When CuFeNbO₆ (P1̄, No. 2) is calculated with r²SCAN+U, the cell volume (Z = 4) is 486.4 Å³ and the volume per atom is 13.51 Å³.
We ran GGA-PBEsol on Mg₂CdZnSeS₃ (Pm, No. 6) and found that its cell volume is 184.2 Å³, its number of formula units Z is 1 and its volume per atom is 23.02 Å³.
When LaTe₃ (Cmcm, No. 63) is calculated with vdW-DF3-opt2, the cell volume (Z = 4) is 510.1 Å³.
When LuRu₃B₂ (P6/mmm, No. 191) is calculated with MACE-MPA-0 (machine-learned potential), the cell volume (6 atoms) is 78.82 Å³ and the volume per atom is 13.14 Å³.
When LaCuZn₂ (F4̄3m, No. 216) is calculated with r2SCAN meta-GGA, the cell volume (Z = 4) is 308.5 Å³.
When Zn₂Hg₂S₃Se (Pm, No. 6) is calculated with GGA-PBEsol, the cell volume is 181.9 Å³ and the number of formula units Z is 1.
When C12H10Cl2N2O4Pd (P-1) is calculated with r²SCAN+rVV10, the cell volume is 328.0 Å³, the number of formula units Z is 1 and the volume per atom is 10.58 Å³.
We ran GGA-PBEsol on Cu₂Fe₂Co₂SnGe₃ (Pmm2, No. 25) and found that its cell volume is 130.8 Å³ and its number of formula units Z is 1.
We ran PET-OMat-S (machine-learned potential) on RhCoP (P4/nmm, No. 129) and found that its cell volume is 72.24 Å³ and its number of formula units Z is 2.
When SrNb2C2 (P2/m) is calculated with GGA-PBEsol, the cell volume (Z = 1) is 84.98 Å³ and the volume per atom is 17.00 Å³.
We ran r2SCAN meta-GGA on La₂Au₄SnGe₃ (P4̄m2, No. 115) and found that its cell volume (10 atoms) is 219.0 Å³.
When wurtzite ZnS (P6₃mc, No. 186) is calculated with PET-OMat-S (machine-learned potential), the cell volume (Z = 2) is 80.90 Å³.
When LiRh₄In₅ (Cmmm, No. 65) is calculated with r²SCAN+rVV10, the cell volume is 328.6 Å³, the number of formula units Z is 2 and the volume per atom is 16.43 Å³.
When ZrTi₂TaSi₈ (C222, No. 21) is calculated with PET-OMat-S (machine-learned potential), the cell volume (Z = 2) is 359.1 Å³.
When hcp Hf (P6₃/mmc, No. 194) is calculated with r2SCAN meta-GGA, the cell volume (2 atoms) is 44.45 Å³.
We ran HSE06 hybrid DFT on Zr₆GeP₂ (P6̄2m, No. 189) and found that its cell volume is 171.2 Å³ and its number of atoms in the cell is 9.